Simulation summary

* titanium disilicide (021) [Cmcm] on lanthanum bromide (10-10) [P6_3/m]: r2SCAN+rVV10 shortest distance across 2.69 Å, interface dipole 0.295 eV
* Fm-3m Ir(111) on P63/mmc MoS2(0001): r2SCAN+rVV10 shortest distance across 2.35 Å, interface dipole 0.65 eV
* zinc-blende BN (space group F-43m, no. 216), diffusion of interstitial C, q=+2: HSE06 hybrid DFT migration barrier (in all three dimensions) 1.58 eV
* cobalt palladium sulfide Co4PdS8 (space group C2/m, no. 12): r2SCAN meta-GGA sunlight absorbed by an opaque piece 52 %, daylight through a 10 nm film 28 %, width of hyperbolic range 0.00 eV, mean interband ε2 from 800 to 2500 nm 25